Computed values

When a (100)-oriented Ti4CN3 surface in Pm-3m, cubic (top layer Ti2CN, then Ti2N2) is calculated with r2SCAN meta-GGA, the work function is 3.39 eV.